Calculations on Sr3Pt2Ga9 (#71) with r2SCAN yield a computed band gap of 0.00 eV.
With r2SCAN with HSE06 band edges, we obtain for Ag3Sn in contact with ZnO (000-1) (remark: this method failed its lab check) an electron barrier of 0.47 eV and a hole barrier of 2.03 eV.
Calculations on BaRhAsO6 (P312) with SevenNet-0+D3(BJ) (machine-learned potential) yield a bulk modulus of 92 GPa.
With r2SCAN, we obtain for HfZr2C3 (#164) a nearest neighbours (Hf–C) of 2.33 Å and a nearest neighbours (Zr–C) of 2.35 Å.
With r2SCAN+rVV10 with HSE06 band edges, we obtain for a film of t-HfO2 (101) on GdVO4 (100) (remark: 4f levels left out) a valence offset (film less substrate) of -0.112 eV and a conduction offset (film less substrate) of 1.73 eV.
With PBEsol, we obtain for NiPtAl2 (#123) (at the lattice parameters of RuPtAl2) a net moment of 0.00 μB/atom.
Calculations on the Si_Sb defect in Ba4Sb6O19 (#197) with r2SCAN with HSE06 band edges (remark: further charges may be stable) yield a zero phonon line (electron capture at charge 0) of 1.40 eV, a relaxation energy (electron capture at charge 0) of 0.86 eV, a mean phonon energy (electron capture at charge 0) of 25 meV, a lower bound on the Huang Rhys factor (electron capture at charge 0) of 35.0, a classical barrier to nonradiative capture (electron capture at charge 0) of 0.09 eV and an emission peak if radiative (electron capture at charge 0) of 0.54 eV.
Calculations on Ni4CuAgAl2 (#65) with HISS yield a computed band gap of 0.00 eV.
With r2SCAN, we obtain for Ga2MoO6 (#136) a volume of 10.3 Å³/atom.
Calculations on CaFe(NO)(CN)5·4H2O (#2) with r2SCAN+rVV10 shifted to the HSE06 gap yield a refractive index at long wavelengths of 1.70, an electronic permittivity of 2.88, a refractive index at 589 nm of 1.73, a birefringence at long wavelengths of 0.176, a birefringence at 589 nm of 0.212 and a Abbe number of 28.
With SG4, we obtain for LaYGe3 (#15) a density of states within about 0.4 eV of the Fermi level of 0.525 states/eV per atom.
With r2SCAN, we obtain for La2Ti2SiO9 (C2/m) an electron mass (along b) of 0.84 m_e.